First-principles data

We ran r2SCAN on Ti₃W₃C₅N(101̄0) (P6₃mc) (remark: on (10−10), nearest to W) and found that its activation barrier Ea for dissociative adsorption of N₂(g) calculated with the r2SCAN functional is 0.05 eV.